First-principles data

Calculations on MnS2 [Fd-3m] with MACE-MPA-0 (machine-learned potential) yield a conventional cell volume (Z = 16) of 901.6 Å³.

Calculations on KNbO3 (potassium niobate) [Amm2] with SevenNet-l3i5 (machine-learned potential) yield a conventional cell volume (Z = 2) of 137.1 Å³ and a volume per atom of 13.71 Å³.

Calculations on B2MgN6Zn5 [I4/mmm] with r2SCAN meta-GGA yield a conventional cell volume of 290.7 Å³ and a number of formula units Z of 2.

With r²SCAN+U, we obtain for CuSeO3 (copper selenite) [Pbca] a conventional cell volume (Z = 8) of 515.6 Å³.